Computed values

At the r2SCAN+rVV10 level, CsZnSnBr$_{5}$ in C2/c shows a volume of the conventional unit cell of 1172 Å³ and a number of atoms in the cell of 32.
According to r2SCAN+rVV10, KSr$_{2}$Cl$_{5}$ in I4/mcm has a cell volume V of 856.6 Å³, a number of atoms in the cell of 32 and a volume per atom of 26.77 Å³.
At the PET-OMat-S (machine-learned potential) level, NaLiHg$_{2}$Te$_{2}$ in P$\bar{3}$m1 shows a volume of the conventional unit cell of 168.7 Å³ and a number of formula units Z of 1.
At the r2SCAN+D3(BJ) level, BeCdSnSiP$_{4}$ in I$\bar{4}$ shows a cell volume of 326.8 Å³ and a number of formula units Z of 2.
According to r2SCAN meta-GGA, Ga$_{2}$SiSe in I$\bar{4}$2d has a volume of the unit cell (16 atoms) of 370.1 Å³.
At the r2SCAN meta-GGA level, MgWAg$_{2}$ in Fm$\bar{3}$m shows a unit cell volume of 277.9 Å³ and a number of formula units Z of 4.
At the r2SCAN meta-GGA level, Zr2Ir2Zn in Immm shows a volume of the conventional unit cell of 178.8 Å³, a number of formula units Z of 2 and a volume per atom of 17.88 Å³.
According to MACE-MPA-0 (machine-learned potential), WMoO$_{6}$ in C2/m (remark: doubtful) has a cell volume of 229.2 Å³ and a number of formula units Z of 2.
According to r2SCAN meta-GGA, Ni$_{2}$TiSi in Cmcm has a conventional cell volume (16 atoms) of 197.3 Å³.
According to HSE06 hybrid DFT, CuBS$_{2}$ in I$\bar{4}$2d has a volume of the unit cell of 226.6 Å³ and a number of formula units Z of 4.
According to B3LYP, VOCl in Pmmn (remark: it relaxed far from the starting structure) has a unit cell volume (6 atoms) of 158.0 Å³ and a volume per atom of 26.34 Å³.
According to MACE-MPA-0 (machine-learned potential), LaGa$_{2}$ in P6/mmm has a volume of the unit cell (Z = 1) of 72.53 Å³.
At the r2SCAN meta-GGA level, Zn2AlBiO6 in R3 shows a volume of the unit cell (hexagonal axes, 30 atoms) of 320.2 Å³ and a volume per atom of 10.67 Å³.
According to BLYP, rocksalt NbC has a unit cell volume of 93.46 Å³ and a number of formula units Z of 4.
At the PET-OMat-S (machine-learned potential) level, B1 YBi shows a volume of the conventional unit cell of 254.9 Å³ and a number of formula units Z of 4.
At the r2SCAN+D3(BJ) level, Te3Bi4 in R-3m shows a unit-cell volume (hexagonal axes, 42 atoms) of 1470 Å³ and a volume per atom of 35.01 Å³.